Calculated properties

According to r2SCAN+rVV10, Fm-3m ThN(111) on P21/c Co2Al9(101) has a work of separation of 3.13 J/m2 and a minimum interfacial distance of 2.31 Å.
At the r2SCAN level, monoclinic Sm2Ta2O7Cl2 (space group C2/m, monoclinic) shows an effective mass of electrons along the crystallographic b axis of 1.1 mₑ and an electron effective mass at 2° from the c axis of 3.9 mₑ.